Calculated properties

Q: What does DFT (PBEsol) give for zirconium incorporated on the hafnium sublattice (Zr_Hf) (next to 10 Hf and 2 Si) in Hf₈Si (space group I4/mmm, no. 139) (sublattice concentration 1/24)?
A: The near-Fermi-level density of states (DOS, window half-width ≈ 0.4 eV) is 0.987 states/eV per atom.